Formula; Space group; System; Method; Result
BaAs₂O₆; C2/c; p-type carriers; HSE06 with spin–orbit coupling; "Seebeck coefficient S at T = 900 K and doping concentration 1e+18 cm⁻³ 758 uV/K; Seebeck coefficient S at T = 900 K and doping concentration 1e+19 cm⁻³ 560 uV/K; Seebeck coefficient S at T = 900 K and doping concentration 1e+20 cm⁻³ 361 uV/K; Seebeck coefficient S at T = 900 K and doping concentration 1e+21 cm⁻³ 164 uV/K"
ThHg2; P63/mmc; -; PBEsol with spin–orbit coupling; high-energy cut-off of the phonon spectrum 17 meV
Zr₅CdPb₃; P6₃/mcm; -; DFT (r2SCAN); Fermi-level density of states g(E_F) in the presence of SOC 0.67 per eV per atom
La₂Pt₄CuAs₃; P4̄m2; -; DFT (r2SCAN); "occupation n_5d per La atom 2.2; occupied La 5d band centre relative to E_F -2.97 eV; occupation n_4f per La atom 0.2; occupied La 4f band centre relative to E_F -2.18 eV; occupation n_5d per Pt atom 8.9; occupied Pt 5d band centre relative to E_F -3.71 eV"